Simulation summary

r2SCAN + spin-orbit coupling run on rhombohedral Sr₃GeN₃ (R3̄), negative charge carriers (e⁻) (remark: The undoped crystal's own electrons and holes change the coefficient by 10 μV/K or more up to 10¹⁹ per cm³ at 600 K and up to 10²⁰ at 900 K, and the second set's often at heavier doping and lower temperature too. Those values hang on the gap, and on giving electrons and holes the same relaxation time. r2SCAN usually makes a gap too narrow. HSE06 gives these bands a gap of 0.79 eV) finished: maximum power factor divided by relaxation time at 300 K = 4.4 ×10¹⁰ W/(m K² s), maximum power factor divided by relaxation time at 600 K = 11 ×10¹⁰ W/(m K² s), maximum power factor divided by relaxation time at 900 K = 18 ×10¹⁰ W/(m K² s)